When electrons in the conduction band of As₂GeO₇ (P1̄) is calculated with r²SCAN+SOC, the thermoelectric power at 300 K and a carrier density of 1e+18 cm⁻³ is -390 μV K⁻¹, the thermoelectric power at 300 K and a carrier density of 1e+19 cm⁻³ is -201 μV K⁻¹ and the thermoelectric power at 300 K and a carrier density of 1e+20 cm⁻³ is -62 μV K⁻¹.
When CClF3 (Cmc21) is calculated with N12, the theoretical minimum direct band gap is 6.926 eV.
We ran DFT-r2SCAN on Mo₂RhTa₆ (C2/m) and found that its absorptive part ε_2 of the interband dielectric function averaged from 800 to 2500 nm is 42.
When Al₅Pt₃Y₂ (Cmc2₁) is calculated with DFT-r2SCAN, the elastic tensor component C11 is 224 GPa, the elastic tensor component C12 is 89.1 GPa, the elastic tensor component C13 is 97.7 GPa, the elastic tensor component C22 is 197 GPa, the elastic tensor component C23 is 80.9 GPa and the elastic tensor component C33 is 164 GPa.
When Ni₅O₈V₂ (Immm) is calculated with r²SCAN+U, the theoretical band gap is 0.9 eV.
When a (101̄4) slab of AgS₂Sc (R3m) is calculated with r²SCAN+rVV10 (remark: may be polar), the specific surface energy is 0.7 J/m^2.
When a neutral H interstitial in Sr2Pt3Sn (R-3m) (24-atom cell, from the pure elements) is calculated with DFT-r2SCAN, the E_f is 0.0 eV.
When Au₂InMg (Pmmn) is calculated with DFT-r2SCAN, the principal component of the electric field gradient at the magnesium site is 0.33 ×10²¹ V/m², the asymmetry parameter of the electric field gradient at Mg is 0.77, the absolute value of the nuclear quadrupole coupling constant of magnesium is 1.59 MHz, the highest-frequency Mg NQR line is 0.436 MHz and the principal component of the electric field gradient at the indium site is 1.45 ×10²¹ V/m².
When GeLuS₃Tl (P2₁/m) is calculated with r²SCAN+rVV10, the elastic tensor component C11 is 48.4 GPa, the elastic tensor component C12 is 17.1 GPa, the elastic tensor component C13 is 25.4 GPa, the elastic tensor component C22 is 95.9 GPa, the elastic tensor component C23 is 20.7 GPa and the elastic tensor component C33 is 57.9 GPa.
When Ca₂CuMg₂ (Ibam) is calculated with DFT-r2SCAN, the resistivity–mean free path product along the worst axis is 21.6 ×10⁻¹⁶ Ω m².
When P-3m1 BaMg2Bi2(0001) on I4/m Ba2CaWO6(110) is calculated with r²SCAN+rVV10, the separation work is 1.21 J/m^2 and the d_min (film–substrate) is 1.91 Å.
When electrons in the conduction band of O₅V₂ (C2/m) is calculated with HSE06+SOC, the thermoelectric power at 900 K and a carrier density of 1e+18 cm⁻³ is -775 μV K⁻¹, the thermoelectric power at 900 K and a carrier density of 1e+19 cm⁻³ is -577 μV K⁻¹, the thermoelectric power at 900 K and a carrier density of 1e+20 cm⁻³ is -379 μV K⁻¹ and the thermoelectric power at 900 K and a carrier density of 1e+21 cm⁻³ is -185 μV K⁻¹.
We ran r²SCAN+rVV10 on CdTe₂Zn (R3m) and found that its average Bader charge of Cd is 0.58 e, its average Bader charge of Zn is 0.62 e and its average Bader charge of Te is -0.60 e.
We ran MACE-MPA-0 (machine-learned potential) on MgCoGaO4 (Imma) and found that its bulk modulus B_0 is 125 GPa.
We ran DFT-r2SCAN on CuEuLuS₃ (Cmcm) and found that its closest Cu–S contact distance is 2.31 Å, its closest Lu–S contact distance is 2.68 Å and its closest Eu–S contact distance is 2.93 Å.
We ran DFT-HSE06 on Se₄Ti₂V (C2/m) and found that its theoretical band gap is 0.9 eV.
When rhombohedral double perovskite CrO₆OsSr₂ is calculated with DFT-r2SCAN, the mean combined spin moment of each Cr atom and the polarization it induces is 2.71 μB and the mean combined spin moment of each Os atom and the polarization it induces is 2.69 μB.
When CuHg2AlS4 (I-42m) is calculated with DFT-r2SCAN, the atomic volume is 22 Å³/atom.
When YPb3 on SiGe(110) is calculated with DFT-r2SCAN, the specific interfacial energy is 0.24 J/m^2.
When Nb2Rh3In2 (R-3m) is calculated with DFT-r2SCAN, the Nb 4d partial density of states at the Fermi level per eV per Nb atom is 0.44, the Rh 4d partial density of states at the Fermi level per eV per Rh atom is 0.25, the In 5s partial density of states at the Fermi level per eV per In atom is 0.025 and the In 5p partial density of states at the Fermi level per eV per In atom is 0.19.
We ran DFT (LDA) on ClCsO₆Ti (P312) and found that its theoretical minimum direct band gap is 1.255 eV.
We ran DFT-HSE06 on CsNiS₃Ta (P2₁/m) and found that its theoretical band gap is 0.0 eV.
We ran DFT-r2SCAN on B₂Nb₃ (P4/mbm) (uniaxial strain ∥ [110]: +3%) and found that its density of states within about 0.2 eV of the Fermi energy is 0.254 states/eV per atom, its total energy per atom referenced to zero strain is 13.43 meV atom⁻¹ and its uniaxial stress (tension positive) is 11.22 GPa.
When CFe₁₂N₂ (P312) is calculated with DFT-r2SCAN, the magnetization M is 2.1 μB per atom.